Simulation summary

Calculations on Dy₂O₂Te (space group I4/mmm, no. 139) with MS2 yield an average DOS within approximately ±0.2 eV of the Fermi level of 0.810 states/eV per atom, an electron spin polarization in an energy window around E_F of -71.22 % and a largest local spin magnetic moment μ_spin of 4.738 μ_B.
Calculations on B2 MgLi (space group Pm-3m, no. 221) (face: (1 0 0)) with PET-OMat, on slabs that it relaxed and DFT didn't yield an area-weighted surface energy ⟨γ⟩ from the Wulff construction (MLIP-relaxed slabs, no DFT relaxation) of 0.62 J m⁻², a fraction of the equilibrium crystal shape covered by its dominant {hkl} family, from slabs relaxed only with a machine-learning potential of 58 %, a Wulff shape flatness (slabs relaxed with an MLIP only) of 1, an equilibrium morphology elongation from slabs optimized solely with a machine-learned force field of 1, an ECS sphericity from surface slabs optimised with an ML potential alone of 0.96 and a {100} area fraction of the Wulff shape (slabs relaxed by MLIP only) of 22 %.
Calculations on AlLi₆Si (space group R-3m, no. 166) with PBE yield a volume of 16 Å³ per atom.
Calculations on CdLuCCl (space group P-3m1, no. 164) (start: r²SCAN) with GW (G0W0@r²SCAN) yield a theoretical E_gap of 2.2 eV.